Formula	Symmetry	Method	Polycrystalline shear modulus in the Voigt-Reuss-Hill approximation [GPa]	E_VRH [GPa]	Elastic tensor component C11 [GPa]	Elastic tensor component C12 [GPa]	Elastic tensor component C13 [GPa]	Elastic tensor component C33 [GPa]
AlBPSb	P3m1	PET-MAD-S 1.6 (machine-learned potential)	55.36	136.9	171.7	50.63	29.65	217.0